DFT results

Fe12ZnInGe2 [I4/mmm] / SevenNet-l3i5 (machine-learned potential) / conventional cell volume (32 atoms) 401.2 Å³ / volume per atom 12.54 Å³
InAu12Si [#148] / DFT-r2SCAN (remark: doubtful: it relaxed to a cell whose proportions differ from the given one's by over 8%) / volume of the conventional unit cell (hexagonal axes, 42 atoms) 766.4 Å³
NbGeSb [#129] / DFT (LDA) / unit cell volume 109.8 Å³ / number of formula units Z 2
La2Ir4GeSn3 [#115] / DFT-r2SCAN / conventional cell volume (10 atoms) 212.6 Å³